First-principles data

Q: What does r2SCAN give for RhPb in contact with 4H-SiC(000-1)?
A: The interface energy is 0.49 J/m².

Task: estimate the r2SCAN result for monoclinic BaGe2O7Ti (C2, no. 5) (temperature: 600 K).
Answer: lattice thermal conductivity within one 100 nm grain (a) 1.9 W/(m K), lattice thermal conductivity within one 100 nm grain (b) 1.4 W/(m K) and lattice thermal conductivity within one 100 nm grain (c) 2.1 W/(m K)

Task: estimate the r2SCAN result for orthorhombic NbV4B6 (niobium vanadium boride) (Cmmm, no. 65).
Answer: mean ε2 of the transitions between bands from 800 to 2500 nm 40.1, mean absorption of a small sphere in water from 700 to 1350 nm 4.8 μm² per μm³ and mean absorption of a small sphere in water from 400 to 700 nm 13.2 μm² per μm³

Q: What does r2SCAN give for orthorhombic Sc4PdGe3 (scandium palladium germanide) (Pmm2, no. 25)?
A: The elastic constant (C44) is 40.5 GPa, the elastic constant (C55) is 41.0 GPa and the elastic constant (C66) is 85.0 GPa.